## Rb3AuGe4 (space group Pmmn, orthorhombic), at the lattice parameters of Cs3AuGe4
DFT (PBEsol) results
electron effective mass: 0.37 m_e

## Ba4Te3S (space group P2/c, monoclinic)
r2SCAN+rVV10 results
occupation n_5p per Ba atom: 6.0
band center ε_5p − E_VBM of occupied Ba states: -12.47 eV
occupation n_5s per Te atom: 1.9
band center ε_5s − E_VBM of occupied Te states: -9.26 eV
occupation n_5p per Te atom: 5.4
band center ε_5p − E_VBM of occupied Te states: -0.95 eV

## InGaAl3P5 (space group Imm2, orthorhombic)
r2SCAN+D3(BJ)-ATM results
lowest q = 0 optical phonon frequency ν_opt (minus sign if imaginary): 68.07 cm-1
mean high-frequency relative permittivity: 8.106
n_avg (long-wavelength limit, mean over directions): 2.847

## CaAu2SiTe4 (space group I222, orthorhombic)
r2SCAN+rVV10 results
rate of change of the band gap with pressure: -291 meV/GPa
calculated V(dE_g/dV): 6.55 eV
calculated change in the smallest direct energy gap per unit volumetric strain: 6.55 eV
bulk modulus B: 22.5 GPa

## SrCaPd2In4 (space group Amm2)
DFT (r2SCAN) results
spectral width of the indefinite-permittivity range: 0.00 eV
interband ε_2 averaged over 800–2500 nm: 29

## Nb2SSe3 (space group P3m1, trigonal)
GFN1-xTB (tight binding) results
D(E) averaged from about 0.2 eV below to about 0.2 eV above E_F: 1.524 states/eV per atom

## SrYAgSe3 (space group P21/m), (001) surface, 8.9 Å film
hybrid DFT (HSE06) results
calculated energy gap: 2.36 eV

## TaSe3 (tantalum triselenide) (space group P2_1/m, monoclinic)
r2SCAN+rVV10 results
unscreened Drude plasma energy: 4.92 eV
minimum unscreened ħω_p over polarizations: 1.18 eV
lowest plasmon energy: 20.63 eV
solar absorptance of an opaque sample: 57 %
spectral width of the indefinite-permittivity range: 0.75 eV

## NiPd3Si4 (space group P21/m)
DFT (r2SCAN) results
shear modulus: 70 GPa
Young's modulus E: 185 GPa

## Pnma TcP3(100) on Pn-3m Cu2O(111)
r2SCAN+rVV10 with HSE06 band edges results
valence-band edge of TcP3 above that of Cu2O: 0.298 eV
conduction-band edge of TcP3 above that of Cu2O: -0.704 eV

## Ga2Al5As7 (space group R3m), neutral As vacancy (site 2 of 7), 42-atom cell
TPSS results
calculated widest band gap in the vicinity of the Fermi level: 0.398 eV
calculated E_gap (HOMO-LUMO): 0.000 eV

## Cd4HgO5 (space group C2/m, monoclinic)
SevenNet-0 (machine-learned potential) results
lowest q = 0 optical phonon frequency ν_opt (minus sign if imaginary): 63.81 cm-1

## Pb4ZnS4Te (space group I4/m, tetragonal)
DFT (r2SCAN) results
harmonic mean of the directional hole effective masses: 0.410 m_e

## ScTiPbN (space group P-3m1), P-3m1 order with 0% unlike pairs
hybrid DFT (HSE06) results
D(E) averaged from about 0.4 eV below to about 0.4 eV above E_F: 0.367 states/eV per atom

## rocksalt yttrium(III) nitride (space group Fm-3m, cubic), uniaxial strain ε = +3% along [001]
DFT (PBEsol) results
lowest q = 0 optical phonon frequency ν_opt (minus sign if imaginary): -89.70 cm-1

## LuBrI2 (space group P2_1/m, monoclinic), under biaxial strain of -0.75% in the (010) plane
HSE06+D3(BJ) results
lowest q = 0 optical phonon frequency ν_opt (minus sign if imaginary): 40.83 cm-1

## MnIrPt2 (space group P4/mmm, tetragonal), point defect Ni(Ir), 1/8 substitution
DFT (PBEsol) results
cell parameter a: 3.811 Å
lattice parameter c: 3.866 Å
average distance from the dopant site to its 12 nearest neighbors: 2.690 Å
relative variation of the volume per atom: -0.653 %

## SrZrP2O8 (space group P-3, trigonal)
SevenNet-l3i5 (machine-learned potential) results
lowest q = 0 optical phonon frequency ν_opt (minus sign if imaginary): -56.60 cm-1

## Na3VO4·3H2O (space group R3, rhombohedral)
DFT (r2SCAN) results
remark: without LO-TO splitting
maximum zone-center phonon frequency (no LO-TO splitting): 3315 cm-1

## CuZnGaSe3 (space group Cm, monoclinic)
HSE06 with spin–orbit coupling results
intrinsic conductivity per unit relaxation time (σ/τ) at T = 600 K: 5.2e-05 ×10¹⁸ per Ω m s
intrinsic conductivity per unit relaxation time (σ/τ) at T = 900 K: 0.0042 ×10¹⁸ per Ω m s

## Ag2Ta2O7 (space group Fd-3m, cubic)
hybrid DFT (HSE06) results
calculated energy gap for one spin direction: 4.34 eV

## RbCu2F4 (space group C2/c, monoclinic)
r2SCAN+U results
largest spin magnetic moment in an atom-centered sphere: 0.72 μB
relative energy of the lowest-lying non-altermagnetic spin structure (lowest altermagnet taken as zero): -25 meV per magnetic atom

## Ga2V3O8 (space group Cmce, orthorhombic)
r2SCAN+rVV10 results
mean atomic volume: 10.6 A^3/atom

## BaCo2Si2 (space group I4/mmm, tetragonal)
DFT (r2SCAN) results
theoretical density: 5.53 g/cm³
energy of cohesion: 4.57 eV/atom
density of states at the Fermi level: 0.294 per eV per atom